{"compound": "CaLaVMoO6", "space_group": "P2_1, monoclinic", "method": "r²SCAN", "volume [Å³ per atom]": 12.0}